When Al2Se3 [Imm2] is calculated with DFT (r2SCAN), the lowest optical phonon at the zone centre (negative if imaginary) is 59.92 cm⁻¹, the mean linear thermal expansion coefficient at 300 K is 8.456 10⁻⁶/K, the mean Grüneisen parameter at 300 K is 0.554, the heat capacity at constant pressure at 300 K is 112.35 J/(mol K) and the entropy at 298.15 K is 156.25 J/(mol K). In experiments on Al2Se3 (phase not stated), the heat capacity is 28.195 cal/(mol K) (298 K) and the standard entropy is 157 J/(mol K) (298 K).
We ran DFT (PBEsol) on HfSn2GeO8 [No. 12] and found that its lowest optical phonon at the zone centre (negative if imaginary) is 82.95 cm⁻¹, its mean electronic relative permittivity is 4.596, its mean linear thermal expansion coefficient at 300 K is 3.583 10⁻⁶/K, its mean Grüneisen parameter at 300 K is 0.803, its heat capacity at constant pressure at 300 K is 225.2 J/(mol K) and its entropy at 298.15 K is 217.4 J/(mol K).